RbCdCl3 (Pnma), Rb on Cd's site by DFT-HSE06 => (0/1-) level relative to the valence band maximum 0.97 eV, (0/1-) level's depth below the conduction band minimum 4.15 eV
KPd2O3 (R-3m), at 300 K by DFT-r2SCAN => 100 × F_cubic/F_harmonic at classical thermal displacements 16, percentage contribution of four-phonon processes to the scattering of heat-carrying phonons 10, 100 × κC/(κP + κC) 2
niobium monoboride (010)/calcium orthostannate (101) junction by r²SCAN+rVV10 (remark: this method failed a lab check: work of separation) => work of separation 2.00 J/m²
TiSnO₄ (Cmmm, #65) by DFT-HSE06 => V/N 11.2 Å³/atom
C₄H₁₄N₂O₆S₂Zn (C2/c, #15) by r²SCAN+rVV10 => Vzz(N) 2.54 ×10²¹ V/m², N-site field-gradient asymmetry parameter 0.19, modulus of the nitrogen nuclear quadrupole coupling e²Qq/h 1.25 MHz, highest zero-field quadrupole resonance frequency of the N nuclei 1.00 MHz, Vzz(Zn) -2.64 ×10²¹ V/m², Zn-site field-gradient asymmetry parameter 0.37
amorphous O₀.₆₆₆₇Hf₀.₁₆₆₇Si₀.₁₆₆₇, copper interstitial, mean value for the sites sampled by DFT-HSE06 (remark: this method missed its lab check; a learned potential made the glass) => vertical charge transition level above the VBM, charge -1 to 0 2.17 eV, -1 → 0 charge transition level below the conduction band bottom, atoms fixed in the relaxed structure of charge state -1 3.77 eV
TiRuRhAl (F4̄3m, #216), at 300 kelvin by DFT-r2SCAN => phonon thermal conductivity (κph) 34 W m⁻¹ K⁻¹, lattice contribution to thermal conductivity in the isotopically pure limit 38 W m⁻¹ K⁻¹, κ_lat (grain size 100 nm) 20 W m⁻¹ K⁻¹, lattice thermal diffusivity αL 13 mm²/s, isochoric heat capacity per unit volume 2.68 MJ/(m³ K), heat-capacity-weighted anharmonic phonon linewidth as a percentage of frequency 0.29
β-Al0.75Ga1.25O3/β-Al1.25Ga0.75O3 on β-AlGaO3(001) by a dielectric-dependent hybrid+SOC (remark: this method failed a lab check: barrier for holes) => VBO (β-Al₀.₇₅Ga₁.₂₅O₃ − β-Al₁.₂₅Ga₀.₇₅O₃) 0.151 eV
hillite Ca₂Zn(PO₄)₂·2H₂O(21̄0) surface by r²SCAN+rVV10 => surface energy per unit area 0.81 J/m²
YCo2B2 (I4/mmm) by DFT-r2SCAN => PDOS(EF) of yttrium 4d orbitals per eV per atom of Y 0.34, PDOS(EF) of cobalt 3d orbitals per eV per atom of Co 0.36, PDOS(EF) of boron 2p orbitals per eV per atom of B 0.15
V6AlGe (Pm-3) by r²SCAN+DMFT at 600 K with a fixed double counting, paramagnetic => DMFT spectral gap in the paramagnetic state 0.0 eV, DMFT mass enhancement 1/Z 1.28, DMFT electronic specific heat coefficient per formula unit 53.4 mJ/(mol K²), largest equal-time local moment ⟨m_z²⟩^(1/2) from dynamical mean-field theory (DMFT) 1.86 Bohr magnetons, DMFT long-time local moment along one axis in the paramagnetic state, maximum over sites 0.30 Bohr magnetons
La₅RhTe₄ (I4/mmm, #139) by r²SCAN+rVV10 (remark: metallic, and in good metals electrons carry most of the heat) => B/G 2.00, longitudinal elastic wave velocity (vl) 3.75 km s⁻¹, vt 2.06 km s⁻¹, Debye sound velocity vD 2.29 km s⁻¹, Debye temperature θD 214 K, minimum lattice thermal conductivity κ_min 0.43 W m⁻¹ K⁻¹
WBSe₃ (R3̄m, #166) by DD-r²SCANH with spin-orbit coupling => theoretical energy gap 1.72 eV
Co2Fe3Ti(PO4)6 (R3) by r²SCAN+U => in-plane (ab) hole effective mass 7.3 m0, hole mass parallel to the c-axis 17 m0
SnGeSeTe (Pm, #6), neutral selenium on the tellurium site, 32-atom supercell, referenced to the pure elements by DFT (LDA) (remark: doubtful: it includes the strain energy of another functional's geometry) => formation enthalpy -0.27 eV
Pd7Al2Sn (I4/mmm) by DFT-r2SCAN => Vzz(Al) -0.09 ×10²¹ V/m², Al-site field-gradient asymmetry parameter 0.00, modulus of the aluminum nuclear quadrupole coupling e²Qq/h 0.324 MHz, highest zero-field quadrupole resonance frequency of the Al nuclei 0.097 MHz, Vzz(Sn) -2.60 ×10²¹ V/m², Sn-site field-gradient asymmetry parameter 0.00